We ran PBEsol+DMFT on LaVMnP2 [I-4m2] (keeping the SrVMnP2 lattice) and found that its coefficient of the T-linear term in the electronic heat capacity is 29.570 mJ/(mol K²).

When MoCoAl2 [P4/mmm] is calculated with PBEsol+DMFT (remark: not the ground state), the coefficient of the T-linear term in the electronic heat capacity is 12.176 mJ/(mol K²).

We ran PBEsol+DMFT on La4Ni3O8 (La438) [I4/mmm] (6 GPa) and found that its coefficient of the T-linear term in the electronic heat capacity is 25.86 mJ/(mol K²).

When LaCo2SiAs [I4mm] is calculated with PBEsol+DMFT, the coefficient of the T-linear term in the electronic heat capacity is 39.750 mJ/(mol K²).

We ran PBEsol+DMFT on Co3P4 [Immm] and found that its coefficient of the T-linear term in the electronic heat capacity is 13.146 mJ/(mol K²).

When YNi4SnAl2 [C2/m] is calculated with PBEsol+DMFT, the coefficient of the T-linear term in the electronic heat capacity is 14.360 mJ/(mol K²).

When VS (vanadium monosulfide) [P-6m2] is calculated with PBEsol+DMFT, the coefficient of the T-linear term in the electronic heat capacity is 5.524 mJ/(mol K²).

When Ru3Co2 [I4/mmm] is calculated with PBEsol+DMFT, the coefficient of the T-linear term in the electronic heat capacity is 29.135 mJ/(mol K²).

We ran PBEsol+DMFT on Ti3Se2Te4 [P-3m1] and found that its coefficient of the T-linear term in the electronic heat capacity is 11.682 mJ/(mol K²).

When Nb3CON [Imm2] is calculated with PBEsol+DMFT, the coefficient of the T-linear term in the electronic heat capacity is 1.854 mJ/(mol K²).

We ran PBEsol+DMFT on NbCo5 [Cmmm] and found that its coefficient of the T-linear term in the electronic heat capacity is 58.248 mJ/(mol K²).

We ran PBEsol+DMFT on Nb2MoRu [P4/mmm] and found that its coefficient of the T-linear term in the electronic heat capacity is 4.088 mJ/(mol K²).